DFT results

Y2Ag2TeSe3 in Cm by r2SCAN → mean separation ⟨d⟩ between selenium and its 5 closest neighbors 2.832 angstrom, mean separation ⟨d⟩ between tellurium and its 5 closest neighbors 2.962 angstrom